DFT results

With r2SCAN+U, we obtain for Ca1 Fe1 O5 Si1 in C2/c a m*_DOS (electrons) of 2.2 m₀, a N_C (300 K) of 8.1e+19 cm^-3, a spacing of the two lowest conduction bands in the spin channel of the CBM of 1.55 eV, an effective mass of holes of 5.3 m₀, a hole DOS effective mass of 6.2 m₀ and a valence-band effective DOS at 300 K of 3.9e+20 cm^-3.

Calculations on CsCd2NpBr8 in P-3 with r2SCAN+rVV10 yield a m*_DOS (electrons) of 16 m₀, a N_C (300 K) of 1.6e+21 cm^-3, a spacing of the two lowest conduction bands in the spin channel of the CBM of 0.08 eV, an energy of the opposite-spin conduction band minimum above the CBM of 0.35 eV, an effective mass of holes of 33 m₀ and a hole DOS effective mass of 8.5 m₀.